DFT results

r2SCAN meta-GGA run on triclinic MnFeO3 (space group #1) finished: magnetic moment = 0.00 μB/formula unit